cubic trifluorosulfonium tetrafluoroborate [P23] | r2SCAN+rVV10 | total spin moment: 0.00 μB/formula unit
MnFePtNi [P4mm] | GGA-PBEsol (remark: another spin order may be lower) | total spin moment: 7.34 μB/formula unit
cubic SnRh2Cr [Fm-3m] | HLE17 | total spin moment: 4.35 μB/formula unit
tetragonal In2SbAs [P-4m2] | r2SCAN+rVV10 | total spin moment: 0.00 μB/formula unit
hexagonal Nb6ZrS8 [P-6m2] | r²SCAN | total spin moment: 0.00 μB/formula unit
tetragonal AuAs3 [I-42d] | r2SCAN+rVV10 | total spin moment: 0.00 μB/formula unit
tetragonal MnTl2SiTe4 [I-42m] | HISS | total spin moment: 0.00 μB/formula unit
tetragonal Ni4Ir [I4/m] | LDA (remark: doubtful: the smearing may have much effect on the result) | total spin moment: 0.00 μB/formula unit
tetragonal CoTa2B2 [P4/mbm] | GGA-PBE | total spin moment: 0.00 μB/formula unit
Cs2Pb2Si4O11 [C2] | r²SCAN | total spin moment: 0.00 μB/formula unit
trigonal Pt2TlS3 [P-3m1] | r2SCAN+rVV10 | total spin moment: 0.00 μB/formula unit
SrGe(BO3)2 [P21/c] | PBE0 | total spin moment: 0.00 μB/formula unit
tetragonal AlRu2Ge2 [P4/mmm] | r²SCAN | total spin moment: 0.00 μB/formula unit
monoclinic NiFeCo2Zr2 [C2/m] | PBEsol+SOC (remark: another spin order may be lower) | total spin moment: 2.74 μB/formula unit
BaSiO3 [P212121] | r²SCAN | total spin moment: 0.00 μB/formula unit
orthorhombic PdCsH [Cmcm] | r²SCAN | total spin moment: 0.00 μB/formula unit